Calculations on zinc blende Ge$_{0.5}$Si$_{0.5}$ [F-43m] with phonons at Γ and the response to a field (r2SCAN) yield a static relative permittivity supplied to AMSET of 13.0.
With phonons at Γ and the response to a field (r2SCAN+U), we obtain for W$_{3}$Ca$_{2}$O$_{8}$ [Cm] a static relative permittivity supplied to AMSET of 13.2 and a ħω_po of 66 meV.
Calculations on MgBeSn2P4 [I-4] with phonons at Γ and the response to a field (r2SCAN) yield a static relative permittivity supplied to AMSET of 11.5 and a ħω_po of 43 meV.
With phonons at Γ and the response to a field (r2SCAN+D4), we obtain for α-GeSe [Pnma] a static relative permittivity supplied to AMSET of 18.0 and a ħω_po of 25 meV.
With phonons at Γ and the response to a field (r2SCAN), we obtain for half-Heusler RhThSb (temperature: 900, bands: hse06, carriers: holes, doping: 19) a static relative permittivity supplied to AMSET of 25.7 and a ħω_po of 18 meV.